{"compound": "YPdSn", "space_group": "P-62m, #189", "method": "r²SCAN", "cell volume V [Å³]": 195.5, "number of formula units Z": 3}
{"compound": "Y4AsS3", "space_group": "Pm-3m", "method": "r²SCAN", "cell volume V [Å³]": 176.2, "number of formula units Z": 1}